{"compound": "CdHfN2", "space_group": "P3m1", "system": "on the lattice of ZnHfN2", "method": "DFT-PBEsol", "elastic modulus C11 [GPa]": 465.7, "elastic modulus C12 [GPa]": 213.2, "elastic modulus C13 [GPa]": 243.2, "elastic modulus C33 [GPa]": 489.5, "elastic modulus C44 [GPa]": -107.0}
{"compound": "CuNi2Ta", "space_group": "No. 123", "method": "EAM (force field)", "remark": "doubtful: the cell is unstable against strain in DFT", "elastic modulus C11 [GPa]": 116.4, "elastic modulus C12 [GPa]": 138.7, "elastic modulus C13 [GPa]": 105.8, "elastic modulus C33 [GPa]": 107.3, "elastic modulus C44 [GPa]": 73.91}